First-principles data

Crystal	Space group	Theory	Remark	Energy of mixing from AgGaS2 and AgGaTe2 in the I-42d structure [meV/atom]
Ag2Ga2TeS3	C2	DFT (LDA)	doubtful: it includes the strain energy of another functional's geometry	23.40